Computed values

## Ca2VO4Cl (space group Pbcm, orthorhombic), La_Ca defect, Wyck. 4d, x/a = 0.36, y/b = 0.53, z/c = 0.25
r²SCAN with HSE06 band edges results
remark: further charges may be stable
trap level Et − Ev (+/0): 3.91 eV

## C2H4AgN3S2 (space group P21/c)
r²SCAN+rVV10 results
avg. Bader vol. (Ag): 20.7 Å^3
avg. Bader vol. (C): 8.5 Å^3
avg. Bader vol. (N): 17.0 Å^3
avg. Bader vol. (H): 2.9 Å^3
avg. Bader vol. (S): 25.1 Å^3

## Li4CoHfO6 (space group C2, monoclinic)
r²SCAN+U results
electron density-of-states effective mass: 4.7 m_e
electron effective density of states (Nc) at 300 K: 2.6e+20 cm⁻³
E(next same-spin CB) − E(lowest CB): 0.05 eV
hole mass: 5.4 m_e
mh* (DOS): 6.6 m_e
VB effective density of states at 300 K: 4.2e+20 cm⁻³

## SrCrCoP2 (space group I-4m2, tetragonal)
r²SCAN results
plasma energy ħω_p: 2.57 eV
root-mean-square Fermi velocity: 3.35 ×10⁵ m/s
ρ·λ: 26.9 ×10⁻¹⁶ Ω m²
smallest intraband plasma frequency: 2.09 eV
maximum plasma energy ħω_p: 2.78 eV
figure of merit ρλ along the optimal transport axis: 24.5 ×10⁻¹⁶ Ω m²